{"formula": "HfNi2As2", "sg": "P-3m1", "xc": "PBEsol+DMFT", "electronic heat capacity coefficient γ [mJ/(mol K²)]": 7.465}
{"formula": "IrPdNi5", "sg": "Imm2", "xc": "PBEsol+DMFT", "electronic heat capacity coefficient γ [mJ/(mol K²)]": 69.958}